When monoclinic Mn$_2$PtTe$_{40}$Zn$_{37}$ (Pm, No. 6) is calculated with r²SCAN+rVV10, the unit cell volume (Z = 1) is 2258 Å³.
We ran MACE-MPA-0+D3(BJ) (machine-learned potential) on BaSr2Cd2O5 (C2/m) and found that its unit cell volume is 324.5 Å³, its number of formula units Z is 2 and its volume per atom is 16.22 Å³.
When tetragonal Pb$_2$Pd$_2$U (I4/mmm, No. 139) is calculated with r²SCAN, the unit cell volume (Z = 2) is 241.9 Å³ and the volume per atom is 24.19 Å³.
When hexagonal Nb$_3$Se$_6$Tl$_2$ (P$\bar{6}$2m, No. 189) is calculated with r²SCAN, the cell volume is 271.0 Å³ and the number of atoms in the cell is 11.
When orthorhombic InLiSe (Aem2, No. 39) is calculated with r²SCAN, the unit cell volume is 291.2 Å³, the number of atoms in the cell is 12 and the volume per atom is 24.27 Å³.
When rhombohedral Nb$_3$O$_8$W (R3m, No. 160) is calculated with rVV10, the cell volume (hexagonal axes) is 445.6 Å³ and the number of formula units Z is 3.
We ran AM05 on triclinic CsCuS$_6$ (P$\bar{1}$, No. 2) (remark: it relaxed far from the starting structure) and found that its unit-cell volume (32 atoms) is 1207 Å³.
When orthorhombic AcCdInO$_4$ (Pnma, No. 62) is calculated with r²SCAN, the volume of the unit cell (28 atoms) is 457.5 Å³.
When monoclinic rubidium fluorosulfite (P2$_1$/m, No. 11) is calculated with r²SCAN, the unit cell volume is 191.7 Å³ and the number of formula units Z is 2.
When trigonal Ca$_2$Cl$_9$Cs$_3$Pu (P$\bar{3}$m1, No. 164) is calculated with r²SCAN+rVV10, the conventional cell volume is 483.0 Å³, the number of formula units Z is 1 and the volume per atom is 32.20 Å³.
We ran SevenNet-l3i5 (machine-learned potential) on GaIn2AlO6 (R3) and found that its volume of the conventional unit cell (hexagonal axes) is 336.4 Å³ and its number of formula units Z is 3.
We ran LDA on rock-salt stannous telluride and found that its unit cell volume (Z = 4) is 247.5 Å³.
When tetragonal Au$_2$BiIn (P4/mmm, No. 123) is calculated with HSE (remark: doubtful: the k-mesh, or the interpolation on it, may be too coarse), the unit cell volume (4 atoms) is 98.34 Å³ and the volume per atom is 24.59 Å³.
When orthorhombic Nb$_2$W$_3$ (Fmmm, No. 69) is calculated with r²SCAN, the unit cell volume (20 atoms) is 331.8 Å³.
When hexagonal MoS$_4$W (P$\bar{6}$m2, No. 187) is calculated with HSE06+D3(BJ), the cell volume V is 100.2 Å³, the number of formula units Z is 1 and the volume per atom is 16.70 Å³.
We ran rVV10 on 2H-MoTe2 (P63/mmc) and found that its unit cell volume is 159.5 Å³ and its number of atoms in the cell is 6.